Calculated properties

Calculations on Au1 Cu5 Ge2 Mg8 (C2/m) with GGA-PBEsol yield a unit cell volume of 517.0 Å³, a number of formula units Z of 2 and a volume per atom of 16.16 Å³.